| Formula | Symmetry | Functional | Result |
|---|---|---|---|
| LaNiRhGa | R3m, No. 160 | r2SCAN | cell volume V (hexagonal axes, Z = 3) 230.2 Å³ |
| Ta4RhSn | I422, No. 97 | HSE06 | cell volume V (12 atoms) 217.3 Å³ |
| Sr4PbTe4Se | Cm, No. 8 | SevenNet-l3i5 (machine-learned potential) | cell volume V 730.7 Å³; number of atoms in the cell 20 |
| tetrataenite (NiFe) | - | PBE | cell volume V 22.60 Å³; number of formula units Z 1; volume per atom 11.30 Å³ |
| GeSi2N4 | P21/m, No. 11 | MACE-MPA-0 (machine-learned potential) | cell volume V 157.5 Å³; number of formula units Z 2 |
| antifluorite magnesium germanide | Fm-3m, No. 225 | MACE-MPA-0 (machine-learned potential) | cell volume V 260.5 Å³; number of atoms in the cell 12 |
| YAlO3 | R3m | PBEsol | cell volume V (hexagonal axes) 175.7 Å³; number of atoms in the cell 15 |
| cobalt (Co) | Fm-3m, No. 225 | PBEsol | cell volume V (4 atoms) 42.14 Å³ |
| Cs3NaTe4 | Immm, No. 71 | PET-MAD-S 1.6 (machine-learned potential) | cell volume V 794.6 Å³; number of atoms in the cell 16 |
| half-Heusler TiPdSn | F-43m, No. 216 | r2SCAN | cell volume V 234.8 Å³; number of atoms in the cell 12 |
| Ge2Bi2S5 | Cm, No. 8 | PBEsol | cell volume V 429.9 Å³; number of atoms in the cell 18 |
| Sr2Pt3LiSb4 | P-4m2, No. 115 | r2SCAN | cell volume V (10 atoms) 236.0 Å³; volume per atom 23.60 Å³ |
| Ba2Ag3GaGe4 | P-4m2, No. 115 | r2SCAN | cell volume V 229.8 Å³; number of atoms in the cell 10 |
| CsHgBiF6 | P3, No. 143 | PBEsol | cell volume V 140.6 Å³; number of formula units Z 1 |
| AlBN2 | P3m1, No. 156 | PBEsol | cell volume V (Z = 1) 32.84 Å³; volume per atom 8.211 Å³ |
| Cs2Hg3Sb | Fmmm, No. 69 | r2SCAN | cell volume V 1956 Å³; number of formula units Z 8 |
| calcium peroxide (CaO2) | I4/mmm, No. 139 | r2SCANh | cell volume V (6 atoms) 71.40 Å³ |
| patronite vanadium tetrasulfide | C2/c, No. 15 | rev-vdW-DF2 | cell volume V 818.1 Å³; number of formula units Z 8 |
| BaGdO3 | R-3c, No. 167 | PBEsol | cell volume V (hexagonal axes, Z = 6) 485.2 Å³ |
| Rb2AuH | Fm-3m, No. 225 | r2SCAN | cell volume V (Z = 4) 504.0 Å³; volume per atom 31.50 Å³ |
| colquiriite LiCAF | - | PBEsol | cell volume V (Z = 2) 208.9 Å³ |
| Rb2TcF7 | Pmmn, No. 59 | r2SCAN | cell volume V 360.4 Å³; number of atoms in the cell 20; volume per atom 18.02 Å³ |
| sodium cuprate(III) (NaCuO2) | C2/m, No. 12 | r2SCAN+U+rVV10 | cell volume V (Z = 2) 88.56 Å³; volume per atom 11.07 Å³ |
| α-cristobalite SiO2 | P41212 | BEEF-vdW | cell volume V (12 atoms) 173.7 Å³ |